Simulation summary

[r²SCAN] Mn6UGe6 (Immm): unit-cell volume (Z = 2) = 384.3 Å³
[PBEsol] AgYOSe (P4/nmm): unit-cell volume (Z = 2) = 140.9 Å³, volume per atom = 17.61 Å³
[r²SCAN] CuLi3S2 (Ibam): unit-cell volume (Z = 4) = 384.2 Å³
[MACE-MPA-0+D3(BJ) (machine-learned potential)] AlY2InN4 (I-4): unit-cell volume = 244.7 Å³, number of formula units Z = 2, volume per atom = 15.30 Å³
[HSE06] CrBO4 (I-4): unit-cell volume (12 atoms) = 151.3 Å³
[r2SCAN+U] Co4MgO8 (C2/m): unit-cell volume = 252.7 Å³, number of formula units Z = 2
[PBEsol] Al3ZnCuSr (P-6m2): unit-cell volume = 110.0 Å³, number of formula units Z = 1
[r²SCAN] Ga12MnY4 (Im-3m): unit-cell volume (34 atoms) = 630.7 Å³
[PBEsol] NiCoRuSi6 (Imm2): unit-cell volume (Z = 2) = 242.0 Å³
[rev-vdW-DF2] MoKO3 (Pm-3m): unit-cell volume = 60.60 Å³, number of formula units Z = 1
[r2SCAN+rVV10] Zn4Mg2Ca2As2Te3Se2 (R3m): unit-cell volume (hexagonal axes, 45 atoms) = 1082 Å³, volume per atom = 24.05 Å³
[AM05] InPt5Si (P4/mmm): unit-cell volume (7 atoms) = 109.1 Å³
[r2SCAN+rVV10] Sr2Cu2CoO2S2 (I4/mmm): unit-cell volume (Z = 2) = 275.6 Å³
[PET-OMat-S (machine-learned potential)] Al6RhRu5 (Cmmm): unit-cell volume = 325.1 Å³, number of formula units Z = 2, volume per atom = 13.55 Å³
[PET-OMat-S (machine-learned potential)] Sc5Pt4Ga (P4/mmm): unit-cell volume = 182.7 Å³, number of formula units Z = 1
[MACE-MPA-0 (machine-learned potential)] CrCd2O4 (I4/mmm): unit-cell volume = 171.4 Å³, number of formula units Z = 2